Computed values

| Crystal | Space group | Functional | Remark | Ratio of bulk to shear moduli (K/G) | Speed of longitudinal sound waves [km/s] | Shear sound velocity [km/s] | Average sound velocity [km/s] | Debye characteristic temperature [K] | κL,min [W/m-K] |
|---|---|---|---|---|---|---|---|---|---|
| AlMn3C | Pm-3m | r2SCAN | metallic, and in good metals electrons carry most of the heat | 1.51 | 6.37 | 3.78 | 4.19 | 539 | 1.4 |
| C14H16N2 | P21/c | r2SCAN+rVV10 | - | 2.42 | 3.96 | 2.04 | 2.29 | 335 | 1.1 |
| Li3AlMo2O14As2 | P-1 | r2SCAN | - | 1.78 | 6.02 | 3.41 | 3.79 | 506 | 1.4 |
| C10H12I4N2Pb | P21/c | r2SCAN+rVV10 | - | 2.84 | 2.61 | 1.28 | 1.43 | 174 | 0.47 |
| AlCa2SbO6 | P21/c | r2SCAN | - | 1.72 | 8.14 | 4.66 | 5.17 | 692 | 2.0 |
| CuYBaS3 | P21/m | r2SCAN | - | 1.75 | 4.79 | 2.73 | 3.04 | 312 | 0.68 |
| RhNi8S8 | Fm-3m | r2SCAN | metallic, and in good metals electrons carry most of the heat | 2.42 | 5.93 | 3.06 | 3.43 | 416 | 1.1 |
| La2PI2 | P-3m1 | r2SCAN+rVV10 | metallic, and in good metals electrons carry most of the heat | 1.85 | 3.00 | 1.68 | 1.87 | 170 | 0.33 |
| SnNi5S2 | I4/mmm | r2SCAN+rVV10 | metallic, and in good metals electrons carry most of the heat | 1.72 | 4.04 | 2.31 | 2.57 | 316 | 0.82 |
| RhHf3O | Cmcm | r2SCAN | metallic, and in good metals electrons carry most of the heat | 2.12 | 4.69 | 2.53 | 2.82 | 332 | 0.85 |
| CaTe2 | I4/mcm | r2SCAN+rVV10 | - | 1.66 | 3.74 | 2.16 | 2.40 | 228 | 0.46 |
| Al6Zn2La | P4/mmm | r2SCAN | metallic, and in good metals electrons carry most of the heat | 4.56 | 4.93 | 2.03 | 2.30 | 260 | 0.72 |
| BaY2Zn3 | P4/mmm | r2SCAN | metallic, and in good metals electrons carry most of the heat | 1.80 | 3.82 | 2.16 | 2.40 | 242 | 0.52 |
| BaRhSn3 | I4mm | r2SCAN | metallic, and in good metals electrons carry most of the heat | 2.17 | 3.85 | 2.06 | 2.30 | 229 | 0.50 |
| In8Pd6Mg | R-3 | r2SCAN | metallic, and in good metals electrons carry most of the heat | 2.37 | 4.26 | 2.21 | 2.48 | 273 | 0.66 |
| Ru2CoHf3 | P4/mmm | r2SCAN | metallic, and in good metals electrons carry most of the heat | 1.94 | 4.86 | 2.68 | 2.99 | 349 | 0.88 |
| C15H10ClNO2 | P-1 | r2SCAN+rVV10 | - | 3.03 | 3.58 | 1.72 | 1.93 | 265 | 0.83 |
| Pt2Yb5 | C2/c | r2SCAN | metallic, and in good metals electrons carry most of the heat | 2.18 | 2.68 | 1.43 | 1.60 | 159 | 0.34 |
| MgAgAs-type hafnium nickel tin | - | r2SCAN | - | 1.60 | 4.91 | 2.87 | 3.18 | 356 | 0.84 |
| MoNi8 | I4/mmm | r2SCAN | metallic, and in good metals electrons carry most of the heat | 2.40 | 6.18 | 3.20 | 3.58 | 481 | 1.4 |
| PtLa4S7 | C2/m | r2SCAN | - | 2.69 | 4.30 | 2.14 | 2.40 | 245 | 0.56 |
| YBiO2S | P21/m | r2SCAN | - | 2.54 | 4.53 | 2.30 | 2.58 | 291 | 0.73 |
| Zn3Dy | Pnma | r2SCAN | metallic, and in good metals electrons carry most of the heat | 1.85 | 4.13 | 2.31 | 2.58 | 293 | 0.71 |
| Ti8PdZn3 | P4/mmm | r2SCAN | metallic, and in good metals electrons carry most of the heat | 2.19 | 5.91 | 3.15 | 3.52 | 415 | 1.1 |